[DFT-r2SCAN] Ir₇Tm₄Ge₆ (Im3̄m, cubic): bulk modulus B = 181 GPa
[r²SCAN+rVV10] C₈H₆Br₂HgN₄ (P2₁/c, monoclinic): bulk modulus B = 14 GPa
[DFT-r2SCAN] Sn₇Co₅ (I4mm, tetragonal): bulk modulus B = 98 GPa
[DFT-r2SCAN] Nb₆Li₃O₁₁ (P3̄m1, trigonal): bulk modulus B = 124 GPa
[DFT-r2SCAN] LiAl₂SiB₆O₁₆H₃ (Cm, monoclinic): bulk modulus B = 220 GPa
[r²SCAN+rVV10] HgCu₂SiTe₃S (Cm, monoclinic): bulk modulus B = 60 GPa
[DFT-PBEsol] Y2NiIn (P4/mmm): bulk modulus B = 75 GPa
[DFT-r2SCAN] alpha-copper iodate: bulk modulus B = 36 GPa
[r²SCAN+rVV10] C₁₃H₁₇ClN₂O (P1̄, triclinic): bulk modulus B = 13 GPa
[DFT-HSE06] Cr2CSn (P63/mmc) (remark: doubtful): bulk modulus B = 119 GPa
[DFT-r2SCAN] AlTa₆C₆O₂ (P4̄m2, tetragonal): bulk modulus B = 292 GPa
[r²SCAN+rVV10] GaScZnO₄ (P4₃22, tetragonal): bulk modulus B = 183 GPa